Calculated properties

| Crystal | Symmetry | Method | Remark | Result |
|---|---|---|---|---|
| Sr4ZnSi7 | P3m1 | r2SCAN meta-GGA | - | total magnetic moment 0.00 μB/formula unit |
| MnRhP | P-62m | rMS-RPBEl | other calculations of this phase find no net moment | total spin moment per formula unit 3.20 μB |